r2SCAN+SOC run on SnRuMnNb (F-43m) finished: magnetocrystalline anisotropy constant = -0.88 MJ/m³, magneto-crystalline anisotropy energy E_MCA = -0.36 meV per magnetic atom
r²SCAN run on Sr2Au4Zn3Si (P-4m2) finished: unscreened free-electron (Drude) plasma energy = 4.30 eV, unscreened plasma energy (minimum over polarisation directions) = 2.97 eV, energy of the lowest plasmon mode = 8.87 eV, Q_LSP (−ε′/ε″) at 633 nm = 0.52, opaque-surface solar absorptance α_sol = 30 %, T_lum (film thickness 10 nm) = 23 %
r2SCAN and HSE06 run on IrLiF6 (R-3) finished: frequency of the most intense IR-active phonon = 617 cm-1, highest infrared intensity among the vibrational modes = 773 km/mol, sum of infrared (IR) band intensities = 2309 km/mol, highest polar longitudinal optical phonon frequency = 698 cm-1
r²SCAN run on Sn4RhNi (I4/mcm) finished: Im ε_inter at ħω = 3 eV = 20, Im ε_inter at ħω = 5 eV = 11
r²SCAN run on Mo5NbTa6 (Cmmm) finished: volume = 16.8 Å3/atom
PET-OMAD-S (machine-learned potential) run on Al2NP (Pmn21) finished: ΔE_f = -0.78 eV/atom
r2SCAN+rVV10 run on amorphous Si65Sr21Al14 oxynitride with 40% N (remark: a learned potential made the glass) finished: mean Born charge of Al = 2.65 e, mean Born charge of N = -2.19 e, mean Born charge of O = -1.87 e, mean Born charge of Si = 3.05 e, mean Born charge of Sr = 2.50 e
r²SCAN run on SnV2Ta (P4/mmm) finished: CIELAB lightness L* = 79, color coordinate a* = 0.00, CIELAB b* (+ yellow, − blue) = 4, C*_ab = 4
r2SCAN+rVV10 run on WC(11-20) [P-6m2] on top of MgNb2O6(100) [Pbcn] finished: d_min (film–substrate) = 2.09 Å, dipole-induced potential shift at the interface = 2.38 eV
PET-OMAD-S (machine-learned potential) run on RuHfC (P-62m) finished: arithmetic mean of the Voigt and Reuss shear moduli = 156.0 GPa, E_VRH = 392.1 GPa, stiffness matrix element C11 = 471.3 GPa, stiffness matrix element C12 = 151.9 GPa, stiffness matrix element C13 = 182.8 GPa, stiffness matrix element C33 = 440.4 GPa
r²SCAN run on ordered Mg0.25Zn0.75O (Cm) (remark: signs depend on the cell's orientation) finished: Pockels coefficient r42 = 0.47 pm/V, Pockels coefficient r23 = 0.43 pm/V, Pockels coefficient r53 = -0.43 pm/V, Pockels coefficient r31 = -0.20 pm/V
TASK run on titanium orthosilicate (TiSiO4) (P2/c) (remark: doubtful) finished: harmonic average of the effective mass of holes over crystal directions = 1.764 m₀
r²SCAN run on BaMnP2S8 (P-3) finished: B/G = 1.27, longitudinal wave velocity = 4.73 km s⁻¹, shear-wave speed c_s = 2.94 km s⁻¹, average sound velocity = 3.24 km s⁻¹, Debye temperature = 346 K, κ_min = 0.76 W m-1 K-1
r²SCAN run on AlTi3GeSi4 (Cmc21) finished: magnetization M = 0.00 Bohr magnetons per atom
r²SCAN run on Hf2S3 (R-3) (remark: metallic, and in good metals electrons carry most of the heat) finished: B/G = 1.61, longitudinal wave velocity = 4.66 km s⁻¹, shear-wave speed c_s = 2.72 km s⁻¹, average sound velocity = 3.01 km s⁻¹, Debye temperature = 329 K, κ_min = 0.75 W m-1 K-1
r2SCAN+rVV10 run on YNdTe2 (R3m) (remark: 4f moments left out) finished: magnetization M = 0.00 Bohr magnetons per atom
r2SCAN+rVV10 run on CdZnTeSe (R3m) finished: electron eff. mass (ab plane) = 0.12 m₀, electron mass parallel to the c-axis = 0.11 m₀
r²SCAN run on ZrCe3Li4Se8 (R-3m) finished: site-resolved magnetic moment (Ce) = 1.05 μ_B, site-resolved magnetic moment (Zr) = 0.43 μ_B
HSE06+SOC run on CaTi2O4-type magnesium aluminium oxide, electrons finished: Seebeck coefficient S at T = 900 K and doping concentration 1e+18 cm⁻³ = -510 μV/K, Seebeck coefficient S at T = 900 K and doping concentration 1e+19 cm⁻³ = -314 μV/K, Seebeck coefficient S at T = 900 K and doping concentration 1e+20 cm⁻³ = -137 μV/K
r2SCAN+D4 run on germanium(II) selenide (GeSe) (R-3m) finished: shear modulus of elasticity = 20 GPa, Young's modulus = 49 GPa
r2SCAN with HSE06 band edges run on double perovskite strontium yttrium tantalate, Sr on the Y site (SrY) finished: no-phonon line energy for electron trapping by the defect in charge state 0 = 4.41 eV, Franck-Condon shift d_FC for capture of an electron by a center of charge 0 = 1.52 eV, mean phonon energy ħω for electron capture at q = 0 = 53 meV, lower-bound Huang-Rhys factor for capture of an electron by the defect with charge 0 = 28.7, classical barrier for electron capture by multiphonon emission at a center of charge 0 = 1.36 eV, photoluminescence peak energy for radiative recombination of a conduction-band electron with the defect in charge state 0 = 2.88 eV
r²SCAN run on Al4GaCu3Y2 (P-4m2) finished: Y 4d PDOS at E_F (states/eV/Y atom) = 0.69, Cu 3d PDOS at E_F (states/eV/Cu atom) = 0.088, Ga 4s PDOS at E_F (states/eV/Ga atom) = 0.024, Ga 4p PDOS at E_F (states/eV/Ga atom) = 0.20, Al 3p PDOS at E_F (states/eV/Al atom) = 0.26
GGA-PBEsol run on Zn4SnTe5 (Imm2) finished: electron band mass = 0.67 m₀
PBEsol+SOC run on ZrHg3 (Pm-3m) finished: Drude plasma frequency = 4.1 eV, RMS Fermi speed = 0.41 ×10⁶ m/s, spin-summed Fermi-level DOS = 0.80 per eV per atom, electron–phonon coupling constant λ = 0.53, transport EPC parameter = 0.69, λ_tr-weighted median phonon energy = 7.6 meV